Computed values

Compound; Symmetry; Functional; Remark; Magnetic moment per atom [μB per atom]
Eu3SbN; Pm-3m; r2SCAN+rVV10; -; 4.2
CsCl-type MgDy; -; r²SCAN; 4f moments left out; 0.0
CrFr2Se2; Ibam, #72; r2SCAN+rVV10; -; 0.0
stishovite (silica); -; HSE06; -; 0.0
TiRhCoSe4; Cm, #8; r²SCAN; -; 0.0
AlGe7; P-43m, #215; r²SCAN; -; 0.0
ordered AgIn0.5Ga0.5O2; P-3m1, #164; r²SCAN; -; 0.0
Na2CaPuCl8; P2/m; r2SCAN+rVV10; -; 0.3
Al15CrSb12As4; R3m, #160; HSEsol; -; 0.0
PtCo4Fe3; P4/mmm, #123; r²SCAN; -; 2.1
CuCo3NiTa; R3m, #160; GGA-PBEsol; -; 0.5
InZr3N2; P63/mmc; r²SCAN; -; 0.0
ZnLiKS2; I-4m2, #119; r²SCAN; -; 0.0
CoAuSb2; P-3m1; r²SCAN; -; 0.2
U2CeNa3N6; C2/m, #12; r²SCAN; -; 0.0
AlCoMnV; P4mm, #99; r²SCAN; -; 0.0